## intermetallic TiV2Mn2Co (P-3m1)
DFT-r2SCAN results
largest site-resolved magnetic moment: 1.25 μ_B
saturation magnetisation μ_0M_s: 0.21 T
absolute value of the spin polarization at EF: 62 %

## CuW2O7 (copper tungsten oxide) (C2/c)
r²SCAN+rVV10 results
remark: the magnetic order is undecided
largest site-resolved magnetic moment: 0.69 μ_B
saturation magnetisation μ_0M_s: 0.10 T
energy of the lowest non-ferromagnetic order relative to the ferromagnetic state: -0.1 meV per magnetic atom

## NbC8 (niobium carbide) (P6/mmm)
DFT-r2SCAN results
largest site-resolved magnetic moment: 1.15 μ_B
saturation magnetisation μ_0M_s: 0.26 T
absolute value of the spin polarization at EF: 8 %
energy of the lowest non-ferromagnetic order relative to the ferromagnetic state: 12 meV per magnetic atom

## 2H-niobium diselenide
r²SCAN+rVV10 results
remark: the magnetic order is undecided
largest site-resolved magnetic moment: 0.54 μ_B
saturation magnetisation μ_0M_s: 0.15 T
absolute value of the spin polarization at EF: 55 %
energy of the lowest non-ferromagnetic order relative to the ferromagnetic state: 2 meV per magnetic atom

## CsTiS2 (cesium titanium sulfide) (Immm)
DFT-r2SCAN results
remark: the magnetic order is undecided
largest site-resolved magnetic moment: 0.71 μ_B
saturation magnetisation μ_0M_s: 0.00 T
energy of the lowest non-ferromagnetic order relative to the ferromagnetic state: -0.9 meV per magnetic atom

## intermetallic Sc3Ni8Au (R3m)
DFT-r2SCAN results
remark: the magnetic order is undecided
largest site-resolved magnetic moment: 0.15 μ_B
saturation magnetisation μ_0M_s: 0.05 T
absolute value of the spin polarization at EF: 15 %
energy of the lowest non-ferromagnetic order relative to the ferromagnetic state: 0.0 meV per magnetic atom

## CrIrSi2 (Pnma)
DFT-r2SCAN results
largest site-resolved magnetic moment: 3.21 μ_B
saturation magnetisation μ_0M_s: 0.65 T
absolute value of the spin polarization at EF: 20 %
energy of the lowest non-ferromagnetic order relative to the ferromagnetic state: 17 meV per magnetic atom

## CaSc7O4 (calcium scandium oxide) (R3m)
DFT-r2SCAN results
largest site-resolved magnetic moment: 0.17 μ_B
saturation magnetisation μ_0M_s: 0.05 T
absolute value of the spin polarization at EF: 36 %
energy of the lowest non-ferromagnetic order relative to the ferromagnetic state: 5 meV per magnetic atom

## Cu3Ti2Ta2O12 (Pn-3)
r²SCAN+U results
largest site-resolved magnetic moment: 0.70 μ_B
saturation magnetisation μ_0M_s: 0.00 T
energy of the lowest non-ferromagnetic order relative to the ferromagnetic state: -4 meV per magnetic atom

## intermetallic MnIrGa2 (I4/mmm)
DFT-PBEsol results
largest site-resolved magnetic moment: 2.88 μ_B
saturation magnetisation μ_0M_s: 0.00 T
absolute value of the spin polarization at EF: 0.00 %
energy of the lowest non-ferromagnetic order relative to the ferromagnetic state: -172 meV per magnetic atom

## Cu3FeGa2Rh2O9 (P-6m2)
r²SCAN+U results
remark: the magnetic order is undecided
largest site-resolved magnetic moment: 3.67 μ_B
saturation magnetisation μ_0M_s: 0.10 T
energy of the lowest non-ferromagnetic order relative to the ferromagnetic state: -363.9 meV per magnetic atom

## SrTaSO7 (P1)
DFT-r2SCAN results
largest site-resolved magnetic moment: 0.56 μ_B
saturation magnetisation μ_0M_s: 0.00 T
energy of the lowest non-ferromagnetic order relative to the ferromagnetic state: -5 meV per magnetic atom

## lithium manganate(V) (Li3MnO4) (P-43m)
r²SCAN+U results
largest site-resolved magnetic moment: 1.56 μ_B
saturation magnetisation μ_0M_s: 0.00 T
energy of the lowest non-ferromagnetic order relative to the ferromagnetic state: -3 meV per magnetic atom

## CuO (Cccm)
HSEsol results
largest site-resolved magnetic moment: 0.68 μ_B
saturation magnetisation μ_0M_s: 0.00 T
experiment: CuO (C2/c): ordered moment = 0.65 μB (for Cu)

## LaPr4Ga (P-3m1)
DFT-r2SCAN results
remark: 4f moments left out
largest site-resolved magnetic moment: 0.11 μ_B
saturation magnetisation μ_0M_s: 0.00 T
absolute value of the spin polarization at EF: 0.00 %
energy of the lowest non-ferromagnetic order relative to the ferromagnetic state: -32 meV per magnetic atom

## TiTa2Nb2S8 (P-6m2)
DFT-r2SCAN results
largest site-resolved magnetic moment: 0.55 μ_B
saturation magnetisation μ_0M_s: 0.01 T
absolute value of the spin polarization at EF: 49 %